Task: estimate the r2SCAN result for Na4SrSi3O9 (space group R32).
Answer: E_above_hull 36 meV atom⁻¹, E_coh 5.42 eV/atom and density 3.08 g/cc

Q: What does PET-OMat-S (machine-learned potential) give for NiPd2Ta (space group P4/mmm)?
A: The lowest Γ-point phonon frequency excluding acoustic modes (imaginary reported as negative) is 90.31 cm^-1.